First-principles data

Calculations on amorphous Si81K13Ti6 oxide with r²SCAN+rVV10 (remark: a learned potential made the glass; the cells have voids; this method failed its lab check; its conductivities tend to be low) yield a Allen-Feldman thermal conductivity at 300 K of 0.823 W/(m K) and a thermal diffusivity at 300 K of 0.490 mm²/s.
Calculations on C₂₂H₂₆CdN₄O₆ (C2) with r²SCAN+rVV10 shifted to the HSE06 gap yield a refractive index at long wavelengths of 1.69, an electronic permittivity of 2.85, a refractive index at 589 nm of 1.72, a birefringence at long wavelengths of 0.106, a birefringence at 589 nm of 0.116 and a Abbe number of 36.
Calculations on V₂Al₂Zn (P-1) with PBEsol (remark: doubtful: the cell and its end members may not have kept one structure) yield an energy of mixing from V2Al3 and V2Zn3 in the C2/m structure of 22.79 meV/atom.
Calculations on FrNiAlF₆ (Imma) with HSE06 yield a sizes of the largest moments within atomic spheres (Ni) of 1.76 μB.
Calculations on C₁₀H₁₃NO (P2₁) with r²SCAN+rVV10 yield a distance to the next valence band of 0.00 eV.
With r²SCAN+rVV10 with HSE06 band edges, we obtain for hydrogen at an interstitial site (Hᵢ) in LiNbCl₆ (R-3) (remark: further charges may be stable; The perfect crystal gains by a distortion that a defect or a carrier set off in another calculation, so it is probably unstable at 0 K, and these numbers are for the undistorted form) an emission width at 300 K (hole capture at charge 0) of 0.47 eV.
With r²SCAN, we obtain for Bi₂₄V₂O₄₁ (P222) a bulk over shear modulus of 1.99, a longitudinal sound speed of 3.27 km/s, a transverse sound speed of 1.79 km/s, a mean sound speed of 2.00 km/s, a Debye temperature of 235 K and a minimum lattice thermal conductivity of 0.59 W/(m K).
With PBEsol+DMFT, we obtain for a neutral O interstitial in Zr5TiN6 (P-3m1) (36-atom cell) a largest lasting moment of a d shell in the paramagnet of 0.099 μB and a largest instantaneous moment of a d shell of 1.427 μB.
With r²SCAN+rVV10, we obtain for RbMg₂PuCl₈ (P-1) an energy above hull of 105 meV/atom, a cohesive energy of 3.81 eV/atom, a density of 3.25 g/cm³ and a formation energy with spin-orbit coupling of -2.243 eV/atom.
Calculations on the (113) surface of Hf4ZnGa11 (P4mm) with r²SCAN yield a surface energy of 1.28 J/m2.
With TASK, we obtain for a silicon-for-arsenic substitution (Si_As) in H₆AsNO₄ (I-42d) (1 out of 4) a net spin moment of the cell of 1 μB.
With r²SCAN, we obtain for a (130)-oriented surface of Ti₃WIr₂ (Cmmm) (terminated by a half-occupied layer of Ti over WIr₂) a work function of 3.39 eV.